{"compound": "Na5AlO4 (pentasodium aluminate)", "space_group": "C2/c", "method": "DFT-PBE", "unit cell volume (40 atoms) [Å³]": 550.4}
{"compound": "manganese cobalt antimonide MnCo5Sb", "space_group": "P4/mmm", "method": "DFT-PBEsol", "cell volume [Å³]": 84.85, "number of atoms in the cell": 7}
{"compound": "ScZr2Bi", "space_group": "Cmcm", "method": "PET-OMat-S (machine-learned potential)", "volume of the unit cell (Z = 4) [Å³]": 393.3, "volume per atom [Å³]": 24.58}
{"compound": "Sb4Te2S", "space_group": "R-3m", "method": "HSE06+D3(BJ)", "volume of the unit cell (hexagonal axes) [Å³]": 586.7, "number of atoms in the cell": 21}
{"compound": "SmB5P", "space_group": "P4mm", "method": "DFT-PBE", "unit cell volume [Å³]": 81.47, "number of atoms in the cell": 7}
{"compound": "calcium platinum oxide Ca9Pt2O9", "space_group": "I4/mmm", "method": "DFT-r2SCAN", "unit-cell volume (40 atoms) [Å³]": 566.4}
{"compound": "copper chromium hafnium sulfide CuCrHfS4", "space_group": "Cm", "method": "DFT-r2SCAN", "cell volume V (Z = 2) [Å³]": 273.4}
{"compound": "orthorhombic perovskite lanthanum scandium oxide", "method": "DFT-HSE06", "unit cell volume (20 atoms) [Å³]": 265.0, "volume per atom [Å³]": 13.25}
{"compound": "gold aluminum selenide AuAlSe2", "space_group": "I-42d", "method": "DFT (LDA)", "unit-cell volume [Å³]": 373.2, "number of formula units Z": 4}
{"compound": "Zn2Si2As3P", "space_group": "C2", "method": "HSE06+D3", "unit cell volume [Å³]": 322.7, "number of atoms in the cell": 16}
{"compound": "sodium calcium neptunium chloride NaCaNpCl6", "space_group": "P-31c", "method": "r2SCAN+U", "unit cell volume (18 atoms) [Å³]": 523.3}
{"compound": "barium calcium aluminum arsenide Ba2CaAl2As4", "space_group": "C2/m", "method": "OFR2", "volume of the conventional unit cell (18 atoms) [Å³]": 473.0}
{"compound": "Ga3InNAs3", "space_group": "Pm", "method": "DFT-PBEsol", "conventional cell volume (8 atoms) [Å³]": 163.8, "volume per atom [Å³]": 20.47}
{"compound": "Rb4Br3F", "space_group": "Pm-3m", "method": "revPBE", "unit cell volume (8 atoms) [Å³]": 322.1}
{"compound": "GeTiO3", "space_group": "Pm-3m", "method": "SevenNet-0 (machine-learned potential)", "cell volume [Å³]": 58.35, "number of formula units Z": 1}
{"compound": "TlBO2 (thallium(I) metaborate)", "space_group": "P2_1", "method": "r2SCAN+rVV10", "unit cell volume (Z = 2) [Å³]": 129.9, "volume per atom [Å³]": 16.24}
{"compound": "HfScGd2CaKO8", "space_group": "P-42_1m", "method": "DFT-r2SCAN", "cell volume (Z = 4) [Å³]": 805.8}
{"compound": "FeGa2Se4", "space_group": "I-4", "method": "vdW-DF2", "conventional cell volume (14 atoms) [Å³]": 377.6}
{"compound": "Pb6SeS5", "space_group": "P-62m", "method": "DFT-r2SCAN", "unit cell volume (12 atoms) [Å³]": 329.6}
{"compound": "AuLaAsH", "space_group": "P3m1", "method": "PET-OMat-S+D3(BJ) (machine-learned potential)", "unit-cell volume [Å³]": 72.66, "number of atoms in the cell": 4, "volume per atom [Å³]": 18.16}
{"compound": "Mn3Co3Ni4 intermetallic", "space_group": "P3m1", "method": "DFT-PBEsol", "cell volume V (10 atoms) [Å³]": 103.1}
{"compound": "sodium cerium praseodymium sulfide Na3Ce2PrS6", "space_group": "C2/m", "method": "DFT-r2SCAN", "conventional cell volume (24 atoms) [Å³]": 597.8}
{"compound": "aluminum iron silicide AlFe2Si", "space_group": "Fm-3m", "method": "SCAN", "unit cell volume (16 atoms) [Å³]": 169.6}
{"compound": "ε-Ag3Sn", "space_group": "Pmmn", "method": "MACE-MPA-0 (machine-learned potential)", "volume of the unit cell [Å³]": 155.8, "number of formula units Z": 2}
{"compound": "Sc2SbSe", "space_group": "R-3m", "method": "WC", "unit cell volume (hexagonal axes, 12 atoms) [Å³]": 264.4}
{"compound": "chromium manganese carbide Cr2Mn2C", "space_group": "P4/mmm", "method": "PET-OMat-S (machine-learned potential)", "unit cell volume (Z = 1) [Å³]": 53.24, "volume per atom [Å³]": 10.65}
{"compound": "nickel silicide Ni4Si", "space_group": "Cmmm", "method": "DFT-PBEsol", "unit cell volume [Å³]": 113.8, "number of formula units Z": 2}
{"compound": "YNi2Zn3 intermetallic", "space_group": "P6/mmm", "method": "DFT-r2SCAN", "unit cell volume (18 atoms) [Å³]": 272.5}
{"compound": "wulfenite (lead molybdenum oxide)", "space_group": "I4_1/a", "method": "vdW-DF2", "cell volume [Å³]": 391.0, "number of atoms in the cell": 24, "volume per atom [Å³]": 16.29}
{"compound": "Mo3Rh5 intermetallic", "space_group": "Amm2", "method": "rVV10", "cell volume V (Z = 2) [Å³]": 238.7}
{"compound": "PrCrTeO6", "space_group": "P-31c", "method": "r2SCAN+U", "unit cell volume [Å³]": 238.1, "number of formula units Z": 2}
{"compound": "CoVN2", "space_group": "R-3m", "method": "DFT-PBE", "unit cell volume (hexagonal axes) [Å³]": 102.0, "number of atoms in the cell": 12}